Calculated properties

formula & symmetry & method & average frequency-normalised phonon linewidth at 300 K (Boltzmann transport, r2SCAN) [%] \\
\hline
K$_2$NpO$_4$ & I4/mmm, tetragonal & Boltzmann equation in r2SCAN+rVV10 & 8.63 \\